Pt₃Bi₂Sb (Cmcm)
functional: r2SCAN
plasma frequency: 5.67 eV
rms Fermi velocity: 7.98 ×10⁵ m/s
resistivity times mean free path: 13.0 ×10⁻¹⁶ Ω m²
lowest plasma frequency: 5.55 eV
highest plasma frequency: 5.87 eV
resistivity times mean free path along best axis: 12.3 ×10⁻¹⁶ Ω m²

bismuth(III) telluride (Fmm2), electrons in the conduction band
functional: r²SCAN + spin-orbit coupling
remark: The undoped crystal's own electrons and holes change the coefficient by 10 μV/K or more up to 10¹⁸ per cm³ at 300 K, up to 10¹⁹ at 600 K and up to 10²⁰ at 900 K, and the second set's often at heavier doping and lower temperature too. Those values hang on the gap, and on giving electrons and holes the same relaxation time. r2SCAN usually makes a gap too narrow. HSE06 gives these bands a gap of 0.17 eV
highest power factor over relaxation time (300 K): 4.6 ×10¹⁰ W/(m K² s)
highest power factor over relaxation time (600 K): 8.7 ×10¹⁰ W/(m K² s)

La2SiN3 (Cmce)
functional: r2SCAN
absorption of a small sphere in water (400 to 700 nm): 7.6 μm²/μm³
absorption of a small sphere in water (700 to 1350 nm): 23 μm²/μm³

a-Si₃₂.₉Zr₆.₃O₂₆.₂N₃₄.₇
functional: r²SCAN with HSE06's shift
remark: a learned potential made the glass
calculated Tauc gap: 4.001 eV
refractive index at 633 nm: 1.940

Li2MgAg (Fm-3m), (311) surface
functional: r2SCAN
work function: 3.07 eV

Sr5Cu2Ga (I4/mcm)
functional: r2SCAN
site moments (Ga): -0.07 μB

CsTl₂TaO₄ (Imm2)
functional: r2SCAN
distance to the next valence band: 0.37 eV

tetragonal hafnium dioxide, +4.5% uniaxial strain along [001], other dimensions held
functional: HSE06+BSE
binding energy of the lowest direct exciton: 0.422 eV
refractive index at 589 nm with excitons: 2.233
observed: unstrained HfO2 (phase not stated): refractive index = 2.122 (at 589 nm)

Rb₂Ag₂TiSe₄ (C222)
functional: r²SCAN+rVV10 shifted to the HSE06 gap
refractive index at 589 nm (along a): 2.59
refractive index at 589 nm (along b): 2.56
refractive index at 589 nm (along c): 2.56

Ta₂CAs (P6₃/mmc)
functional: r2SCAN
states at the Fermi level: 0.28 per eV per atom

SrLa2In9 (P4/mmm)
functional: r2SCAN
electrons per atom (filled shells, In 5p): 1.9
band centre from the Fermi level (filled shells, In 5p): -2.42 eV

Ti₈ON₄ (P4̄m2)
functional: r2SCAN
resistivity at 300 K: 86.0 μΩ cm

Cs₂NaGaF₆ (Fm3̄m)
functional: G0W0+BSE
binding energy of the lowest direct exciton: 1.741 eV
energy of the lowest bright exciton: 8.244 eV
refractive index at 589 nm with excitons: 1.545

CsNCl (P21/c)
functional: HSE06
calculated band gap: 5.39 eV

Ti4AsSbBi2 (P2/m)
functional: HSE06
calculated band gap: 0.00 eV

TaV₃C₂ (Imma)
functional: r2SCAN
volume: 11.8 Å³ per atom

Sc₂TiRh₃ (P4/mmm)
functional: LDA
density of states within about 0.2 eV of the Fermi level: 0.693 states/eV per atom

nickel(II) niobate (P321), at 600 K
functional: r²SCAN+U
lattice thermal conductivity within one 100 nm grain (a): 2.2 W/(m K)
lattice thermal conductivity within one 100 nm grain (b): 2.2 W/(m K)
lattice thermal conductivity within one 100 nm grain (c): 2.6 W/(m K)

α-quartz silicon dioxide, Alᵢ migration, q = +1
functional: r2SCAN
migration barrier (along [0 0 1]): 1.41 eV
upper bound on the migration barrier (in all three dimensions): 2.42 eV

Sc₃OsAl₃Si₂ (P6̄2m)
functional: r2SCAN
electrons per atom (filled shells, Sc 3d): 1.9
band centre from the Fermi level (filled shells, Sc 3d): -2.18 eV
electrons per atom (filled shells, Os 5d): 7.3
band centre from the Fermi level (filled shells, Os 5d): -2.26 eV
electrons per atom (filled shells, Al 3p): 2.3
band centre from the Fermi level (filled shells, Al 3p): -3.74 eV

Y₂RhIrIn₄ (Amm2)
functional: r2SCAN
wavelength (dip in reflectance): 520 nm
reflectance (dip in reflectance): 47 %

lithium nickelate (C2/m)
functional: r2SCAN
remark: only rough, in a semimetal
ratio of the second-greatest to the greatest of the three principal plasma energies: 0.84

hexagonal tungsten monocarbide
functional: SCAN
bulk modulus: 415 GPa
observed: bulk modulus = 384 GPa (WC type)

La₂ScGaO₆ (P2₁/c)
functional: r2SCAN
elastic constant (C11): 309 GPa
elastic constant (C12): 124 GPa
elastic constant (C13): 132 GPa
elastic constant (C22): 254 GPa
elastic constant (C23): 113 GPa
elastic constant (C33): 275 GPa